* YMn₆Ge₆ (P6/mmm, no. 191): r2SCAN meta-GGA cell volume (Z = 1) 189.5 Å³
* tin diselenide (Pnma, no. 62): r2SCAN+rVV10 cell volume (12 atoms) 314.3 Å³
* NiAgCu₅ (I4mm, no. 107): DFT (PBEsol) cell volume (14 atoms) 167.5 Å³
* GeAl₂ZrO₆ (P3̄m1, no. 164): DFT (PBEsol) cell volume 112.7 Å³, number of formula units Z 1
* Th₂NiSnN₂As₂ (P4̄m2, no. 115): DFT (PBEsol) cell volume 146.7 Å³, number of atoms in the cell 8, volume per atom 18.34 Å³
* bcc vanadium: DFT (PBE) cell volume 26.95 Å³, number of atoms in the cell 2
* Cs2CuScCl6 (Fm-3m): r2SCAN+rVV10 cell volume (Z = 4) 1027 Å³, volume per atom 25.68 Å³
* MgGeN2 (R3m): DFT (PBEsol) cell volume (hexagonal axes) 143.6 Å³, number of formula units Z 3
* Mg₂Rh₅BeB₂ (P4/mbm, no. 127): r2SCAN meta-GGA cell volume (20 atoms) 239.6 Å³
* Al₄P₃As (Amm2, no. 38): PET-OMat-S (machine-learned potential) cell volume 344.1 Å³, number of formula units Z 2
* SrCaSn₂O₆ (R3, no. 146): HSE06 hybrid DFT cell volume (hexagonal axes) 418.8 Å³, number of formula units Z 3, volume per atom 13.96 Å³
* SnGe₂O₆ (Pbcn, no. 60): r2SCAN meta-GGA cell volume (36 atoms) 359.3 Å³
* Zr₆GaC₄ (P6₃/mmc, no. 194): r2SCAN meta-GGA cell volume (22 atoms) 346.3 Å³
* LaAgSe₂ (R3̄m, no. 166): r2SCAN+rVV10 cell volume (hexagonal axes) 307.3 Å³, number of formula units Z 3
* Sc₂IrNi (Cmmm, no. 65): HSE06 hybrid DFT cell volume (8 atoms) 128.9 Å³
* cadmium hafnate (R3̄, no. 148): SevenNet-l3i5 (machine-learned potential) cell volume (hexagonal axes, Z = 6) 407.6 Å³
* CsHgScF₆ (P312, no. 149): OFR2 cell volume (Z = 1) 182.9 Å³, volume per atom 20.32 Å³
* lithium vanadium disulfide (R3m, no. 160): r2SCAN meta-GGA cell volume (hexagonal axes) 179.9 Å³, number of formula units Z 3
* AuHg₂BSe₄ (I4̄, no. 82): SOGGA11-X cell volume (16 atoms) 391.5 Å³
* GaB5P6 (P3m1): SevenNet-l3i5 (machine-learned potential) cell volume (12 atoms) 153.4 Å³, volume per atom 12.79 Å³
* iron monoaluminide (P4/mmm, no. 123): r2SCAN meta-GGA cell volume (Z = 1) 25.18 Å³
* Cs₂O₈IBr (I4̄m2, no. 119): SG4 cell volume 528.5 Å³, number of formula units Z 2
* CoPd3 (P4/nmm): DFT (PBEsol) cell volume 108.6 Å³, number of atoms in the cell 8
* HfSnSe2Te2 (Pm): rev-vdW-DF2 cell volume 174.9 Å³, number of atoms in the cell 6